[HSE06 with spin-orbit coupling where it matters, at 300 K] AgCuMgSiTe4 [I-4], carriers: holes: HSE06 density-of-states hole mass mdh = 0.53 m_0
[HSE06 with spin-orbit coupling where it matters, at 300 K] Cu3Ga3Si5P8S4 [I-4], carriers: holes: HSE06 density-of-states hole mass mdh = 1.35 m_0
[HSE06 with spin-orbit coupling where it matters, at 300 K] ZrTeSe2 [Pm]: HSE06 density-of-states hole mass mdh = 1.33 m_0, HSE06 electron DOS mass = 0.72 m_0